Simulation summary

compound, space group, theory, remark, result
LaYO2(O2), "Cm, #8", Boltzmann equation in r2SCAN, -, fractional contribution of intermode tunnelling to κ_ph at T = 300 K from the phonon Boltzmann equation in r2SCAN 2.13 %; highest-to-lowest directional ratio of lattice thermal conductivity κ_l at 300 K obtained by solving the BTE with r2SCAN force constants 1.36; lattice thermal conductivity along the least conductive direction at 300 K (r2SCAN) 6.90 W/(m K); mean relative spectral width of the phonon modes at 300 K from Boltzmann transport theory at the r²SCAN level 1.91 %; average lattice thermal conductivity at 300 K from the Boltzmann transport equation with r2SCAN 8.47 W/(m K)
chalcopyrite CdSnAs2, -, Boltzmann equation in r2SCAN+rVV10, -, fractional contribution of intermode tunnelling to κ_ph at T = 300 K from the phonon Boltzmann equation in r2SCAN 1.61 %; mean relative spectral width of the phonon modes at 300 K from Boltzmann transport theory at the r²SCAN level 1.26 %
LiRa3Ti5Ta3O21, "Cmc2_1, #36", Boltzmann equation in r2SCAN, -, fractional contribution of intermode tunnelling to κ_ph at T = 300 K from the phonon Boltzmann equation in r2SCAN 38.27 %; mean relative spectral width of the phonon modes at 300 K from Boltzmann transport theory at the r²SCAN level 4.07 %
Sr2CaLa2Ti3O12, P1, Boltzmann equation in r2SCAN, -, "fractional contribution of intermode tunnelling to κ_ph at T = 300 K from the phonon Boltzmann equation in r2SCAN 48.72 %; highest-to-lowest directional ratio of lattice thermal conductivity κ_l at 300 K obtained by solving the BTE with r2SCAN force constants 1.12; worst-direction phonon thermal conductivity k_ph at 300 K (Boltzmann transport, r2SCAN) 1.35 W/(m K); mean relative spectral width of the phonon modes at 300 K from Boltzmann transport theory at the r²SCAN level 5.13 %; orientationally averaged κ_lat at 300 K from r2SCAN 1.44 W/(m K)"
SiS, "Cmc2_1, #36", Boltzmann equation in r2SCAN+D4, -, "fractional contribution of intermode tunnelling to κ_ph at T = 300 K from the phonon Boltzmann equation in r2SCAN 1.14 %; average lattice thermal conductivity at 300 K from the Boltzmann transport equation with r2SCAN 10.43 W/(m K); mean phonon Γ/ω (r2SCAN+vdW, 300 K) 2.9 %; worst-direction phonon thermal conductivity k_ph at 300 K (Boltzmann transport, r2SCAN) 0.98 W/(m K); r2SCAN+rVV10 anisotropy ratio (max/min) of the lattice thermal conductivity at 300 K 16.6"
BaIn4Se7, "Pmn2_1, #31", Boltzmann equation in r2SCAN+rVV10, -, "fractional contribution of intermode tunnelling to κ_ph at T = 300 K from the phonon Boltzmann equation in r2SCAN 32.18 %; highest-to-lowest directional ratio of lattice thermal conductivity κ_l at 300 K obtained by solving the BTE with r2SCAN force constants 1.38; worst-direction phonon thermal conductivity k_ph at 300 K (Boltzmann transport, r2SCAN) 0.34 W/(m K); mean relative spectral width of the phonon modes at 300 K from Boltzmann transport theory at the r²SCAN level 3.67 %; average lattice thermal conductivity at 300 K from the Boltzmann transport equation with r2SCAN 0.42 W/(m K)"
MnIrBr6, "C2/m, #12", Boltzmann equation in r2SCAN+rVV10, "relaxed again into space group P-31m, with a volume 8% smaller than its try's", fractional contribution of intermode tunnelling to κ_ph at T = 300 K from the phonon Boltzmann equation in r2SCAN 4.00 %
double perovskite LiPr2OsO6, -, Boltzmann equation in r2SCAN, -, fractional contribution of intermode tunnelling to κ_ph at T = 300 K from the phonon Boltzmann equation in r2SCAN 9.21 %; mean relative phonon linewidth at 300 K (r2SCAN) 3.1 %
AgCuCdSiTe4, "I-4, #82", Boltzmann equation in r2SCAN, -, "fractional contribution of intermode tunnelling to κ_ph at T = 300 K from the phonon Boltzmann equation in r2SCAN 4.25 %; highest-to-lowest directional ratio of lattice thermal conductivity κ_l at 300 K obtained by solving the BTE with r2SCAN force constants 1.01; worst-direction phonon thermal conductivity k_ph at 300 K (Boltzmann transport, r2SCAN) 2.00 W/(m K); mean relative spectral width of the phonon modes at 300 K from Boltzmann transport theory at the r²SCAN level 2.90 %; average lattice thermal conductivity at 300 K from the Boltzmann transport equation with r2SCAN 2.02 W/(m K)"
LiZn2AlSe4, "I-42m, #121", Boltzmann equation in r2SCAN, -, "fractional contribution of intermode tunnelling to κ_ph at T = 300 K from the phonon Boltzmann equation in r2SCAN 0.73 %; highest-to-lowest directional ratio of lattice thermal conductivity κ_l at 300 K obtained by solving the BTE with r2SCAN force constants 1.09; worst-direction phonon thermal conductivity k_ph at 300 K (Boltzmann transport, r2SCAN) 10.53 W/(m K); mean relative spectral width of the phonon modes at 300 K from Boltzmann transport theory at the r²SCAN level 0.77 %; orientationally averaged κ_lat at 300 K from r2SCAN 10.8 W/(m K)"
perovskite LaErO3, -, Boltzmann equation in r2SCAN, -, fractional contribution of intermode tunnelling to κ_ph at T = 300 K from the phonon Boltzmann equation in r2SCAN 22.45 %; highest-to-lowest directional ratio of lattice thermal conductivity κ_l at 300 K obtained by solving the BTE with r2SCAN force constants 1.07; lattice thermal conductivity along the least conductive direction at 300 K (r2SCAN) 2.14 W/(m K); mean relative spectral width of the phonon modes at 300 K from Boltzmann transport theory at the r²SCAN level 5.31 %; average lattice thermal conductivity at 300 K from the Boltzmann transport equation with r2SCAN 2.20 W/(m K)